Computed values

When NbWSe₄ in Pmmn is calculated with rev-vdW-DF2, the magnetization M is 0.0 μ_B/atom.